Simulation summary

Formula; Symmetry; Functional; Result
VCuI2F; C2/m; GGA-PBEsol; "cell volume V (10 atoms) 224.1 Å³; volume per atom 22.41 Å³"
FeCu2Zn; P4/mmm; MACE-MPA-0 (machine-learned potential); unit cell volume (4 atoms) 50.01 Å³
rock-salt YP; Fm-3m; vdW-DF2; "cell volume 193.6 Å³; number of atoms in the cell 8"
Au2Ag3Cu2; Cmmm; EAM (force field); "volume of the conventional unit cell 218.1 Å³; number of formula units Z 2"
FePt2Ag; R-3m; r²SCAN; "cell volume V (hexagonal axes, 12 atoms) 180.8 Å³; volume per atom 15.07 Å³"
BaI2; P-62m; r²SCAN; unit cell volume (Z = 3) 384.5 Å³
B2 IrAl; Pm-3m; MACE-MPA-0 (machine-learned potential); "cell volume V (2 atoms) 27.26 Å³; volume per atom 13.63 Å³"
VWMoSi6; Fmm2; SevenNet-l3i5 (machine-learned potential); "conventional cell volume (Z = 4) 481.5 Å³; volume per atom 13.38 Å³"
Na5InSe2S2; P21; GGA-PBEsol; "volume of the conventional unit cell 489.5 Å³; number of atoms in the cell 20"
zinc-blende CdS; F-43m; r2SCAN+rVV10; "unit cell volume 200.3 Å³; number of formula units Z 4"
WZ InP; -; r2SCAN+rVV10; "unit-cell volume 102.0 Å³; number of formula units Z 2"
Li3Sb; Fm-3m; PET-MAD-S 1.6+D3(BJ) (machine-learned potential); conventional cell volume (16 atoms) 267.2 Å³
Ba4Tl3InSb4; Cm; optPBE-vdW; "unit cell volume 954.0 Å³; number of formula units Z 2"
AsCl3; R-3; vdW-DF; cell volume (hexagonal axes, 24 atoms) 799.6 Å³
Pt3PdNi4; P4mm; EAM (force field); "volume of the conventional unit cell 101.6 Å³; number of atoms in the cell 8"
NbCo2Si; Fm-3m; SevenNet-0 (machine-learned potential); "cell volume V 202.0 Å³; number of atoms in the cell 16"